Simulation summary

r2SCAN with HSE06 band edges gives Si on V's site in brannerite-type ZnV2O6 (C2/m) a zero phonon line (electron capture at charge 0) of 2.54 eV, a relaxation energy (electron capture at charge 0) of 0.96 eV, a mean phonon energy (electron capture at charge 0) of 64 meV, a lower bound on the Huang Rhys factor (electron capture at charge 0) of 15.1 and an emission peak if radiative (electron capture at charge 0) of 1.57 eV. r2SCAN+rVV10 with HSE06 band edges gives Sb-site O in gallium aluminum antimonide (GaAlSb₂) (P-4m2) (remark: further charges may be stable) a zero phonon line (hole capture at charge 0) of 0.65 eV, a relaxation energy (hole capture at charge 0) of 0.38 eV, a mean phonon energy (hole capture at charge 0) of 14 meV, a lower bound on the Huang Rhys factor (hole capture at charge 0) of 26.4 and a classical barrier to nonradiative capture (hole capture at charge 0) of 0.05 eV.